Computed values

According to r²SCAN+U shifted to the HSE06 gap, Ca3Fe2Re2O12 (space group P1) has a refractive index (589 nm, 11° from c) of 1.82, a 589 nm refractive index along an indicatrix axis inclined at 38° to a of 2.19 and a 589 nm refractive index along an indicatrix axis inclined at 37° to b of 2.29.
According to r²SCAN+rVV10, Cl18Nb6Zr (space group R-3) has a closest Nb–Cl contact distance of 2.45 Å and a closest Zr–Cl contact distance of 2.48 Å.
According to r2SCAN, a Sn–W defect pair (SnHf–WHf) in monoclinic hafnium(IV) oxide has a (2+/+) level relative to the valence band maximum of 2.34 eV, a (+/0) level relative to the valence band maximum of 2.85 eV, a (0/2−) level relative to the valence band maximum of 3.76 eV and a (2−/3−) level relative to the valence band maximum of 4.68 eV.
According to r2SCAN, MnNi8Y3 (space group R3m) has a mean energy for a set of vacant lattice sites of 1.14 eV.